PbGe2SiO8 in Pmmm was studied in SevenNet-l3i5 (machine-learned potential), where its formation energy equals -1.4 eV/atom.
Ti2PbO5 in Pmmn was studied in DFT (r2SCAN), where its volume equals 14 Å3/atom.
Within DFT (r2SCAN), HfAsTe in Immm is found to have a formation energy of -0.9 eV/atom.
In2Sr in P63/mmc was studied in phonons alone in PBEsol, at 300 K, where its electronic mean free path ℓ at T = 300 K equals 22.6 nm.